Calculated properties

According to RPA+ on r²SCAN's orbitals, migration of the Na interstitial in SiC (3C, charge state +1) (remark: this method missed its lab check) has an E_m (3D) of 2.01 eV.